According to r²SCAN+rVV10, CsHgPrSe3 (space group Cmcm) (for T = 300 K) has a median speed (heat carriers along the worst direction) of 1.0 km/s and a median lifetime (heat carriers along the worst direction) of 18 ps.

At the DFT (r2SCAN) level, Ag2AlMn2S6 (space group C2/m) (for T = 300 K) shows a median speed (heat carriers along the worst direction) of 1.1 km/s and a median lifetime (heat carriers along the worst direction) of 0.83 ps.